{"compound": "W2NbSiGe5", "space_group": "Cm, #8", "method": "GGA-PBE", "unit cell volume (18 atoms) [Å³]": 281.3}